r2SCAN gives orthorhombic Ni<sub>3</sub>Zn<sub>5</sub> (space group Cmmm) a hyperbolic window width of 0.00 eV and an absorptive part ε<sub>2</sub> of the interband dielectric function averaged from 800 to 2500 nm of 29. r2SCAN predicts that CaAgIn4 (space group Cmcm) has a hyperbolic window width of 0.00 eV and an absorptive part ε<sub>2</sub> of the interband dielectric function averaged from 800 to 2500 nm of 66.